Y2OBr3 in C2/m, No. 12; HSE06; theoretical energy gap 1.5 eV
titanium platinum indium antimonide Ti2Pt2InSb in I-42d, No. 122; r2SCAN; modulus of rigidity 58.6 GPa; E 155 GPa; Poisson ratio 0.32; D_calc 10.1 g/cc; bulk modulus under hydrostatic loading 147 GPa; universal anisotropy index (5G_V/GR + KV/KR − 6) 0.13
TlSbP2S6 in P21, P vacancy, site 2a at 0.19 0.29 0.33; HSE06 (remark: From another starting structure this defect rearranged the whole cell, so a lower form exists, its energies are upper limits, and its levels may be wrong); (1-/3-) thermodynamic transition level above the valence band edge 1.66 eV; (1-/3-) thermodynamic transition level below the conduction band edge 0.97 eV
barium palladium silver germanide Ba2Pd4AgGe3 in P-4m2, No. 115; r2SCAN; CIELAB lightness 77; CIE a* 4; CIELAB b* 17; C* (CIELAB color) 17
NbV2W3 intermetallic in C2/m, No. 12; r2SCAN; niobium electric field gradient (Vzz) -1.39 ×10²¹ V/m²; electric field gradient asymmetry η at the niobium nucleus 0.70; absolute value of the nuclear quadrupole coupling constant of niobium 10.7 MHz; highest pure quadrupole resonance frequency of niobium 1.71 MHz
ordered Ga0.875Al0.125As in F-43m, No. 216, n-type carriers; HSE06 + SOC; absolute Seebeck coefficient S(T = 300 K) at doping level N = 1e+18 cm⁻³ -173 μV K⁻¹; absolute Seebeck coefficient S(T = 300 K) at doping level N = 1e+19 cm⁻³ -56 μV K⁻¹; absolute Seebeck coefficient S(T = 300 K) at doping level N = 1e+20 cm⁻³ -66 μV K⁻¹
strontium platinum aluminum phosphide Sr2Pt6AlP in R-3m, No. 166; r2SCAN; interband part of Im ε(ω) at a photon energy of 3 eV 14; interband part of Im ε(ω) at a photon energy of 5 eV 4.8
Sr2FeSnO6 in P4/mmm; r2SCAN+U; interband part of Im ε(ω) at a photon energy of 3 eV 4.4; interband part of Im ε(ω) at a photon energy of 5 eV 1.1
ordered Mg0.5Cd0.5Te0.25Se0.75(30-1) slab in C2, No. 5, Mg2Cd2TeSe3-terminated, with Mg2Cd2TeSe3 beneath, from the bulk band edges; r2SCAN+rVV10; VBM depth below vacuum 6.1 eV
KSbSeS in P-1, No. 2, T = 300 K; r2SCAN+rVV10; κph ∥ a 1.3 W/m-K; b-direction phonon thermal conductivity kph 1.3 W/m-K; lattice thermal conductivity κl in the c direction 1.8 W/m-K
Ti2Pd2Zn2InAl in P-4m2; BEEF-vdW; average volume per atom 16 Å^3/atom
BaLaAuTe2S in Cmcm; r2SCAN + SOC (remark: The undoped crystal's own electrons and holes change the coefficient by 10 μV/K or more up to 10¹⁸ per cm³ at 900 K, and the second set's often at heavier doping and lower temperature too. Those values hang on the gap, and on giving electrons and holes the same relaxation time. r2SCAN usually makes a gap too narrow); a-axis electrical conductivity per relaxation time σ/τ of the undoped material at 600 K 0.00028 ×10¹⁸ per Ω m s; a-axis electrical conductivity per relaxation time σ/τ of the undoped material at 900 K 0.015 ×10¹⁸ per Ω m s; undoped electrical conductivity over relaxation time along the b axis at 600 K 0.00015 ×10¹⁸ per Ω m s; undoped electrical conductivity over relaxation time along the b axis at 900 K 0.0084 ×10¹⁸ per Ω m s; undoped electrical conductivity over relaxation time along the c axis at 600 K 9.4e-05 ×10¹⁸ per Ω m s; undoped electrical conductivity over relaxation time along the c axis at 900 K 0.0054 ×10¹⁸ per Ω m s
D022 TaAl3; r2SCAN; abs. cross section per particle volume (small sphere in water, 400–700 nm) 5.5 μm²/μm³; abs. cross section per particle volume (small sphere in water, 700–1350 nm) 1.9 μm²/μm³
Pt4Cu3Ga2 intermetallic in C2/m, No. 12; r2SCAN; average volume per atom 14 Å^3/atom
cesium rubidium palladium iodide CsRbPdI4 in Pmmm, No. 47; r2SCAN+rVV10; occupation n_5p per I atom 5.4; occupied I 5p band centre relative to the VBM -1.54 eV
TiP4O12 in Pbcn, No. 60; HSE06; theoretical minimum direct band gap 4.63 eV; theoretical SOC-corrected band gap 4.61 eV